Calculations on AgNO2 (Imm2) with r2SCAN meta-GGA yield a NLO coefficient d_powder of 12.8 pm/V, a largest nonlinear optical coefficient d with fundamental and second harmonic polarised in the same direction of 21.7 pm/V and a Miller coefficient of 0.410 pm/V.